DFT results

Crystal  Space group  Method  Remark  Total magnetic moment [μB per formula unit]
magnesium titanium oxide Mg₂TiO₃  P3̄m1  r2SCAN  -  0.00
chromium titanium nitride CrTiN₂  P4/mmm  r2SCAN  other calculations of this phase find no net moment  2.55
PbSn2O5  C2/m  r2SCAN  -  0.00
CaB₂O₄ (calcium metaborate)  I4̄  r2SCAN  -  0.00
Ge1 S1 Si1  Cmcm  r2SCAN+rVV10  -  0.00
Ba2MnTeO6  Fm-3m  LDA+U  not the ground state  5.0
hexagonal GST124  R3̄m  r2SCAN+rVV10  -  0.00
LiLaMg2  P4/nmm  r2SCAN  -  0.00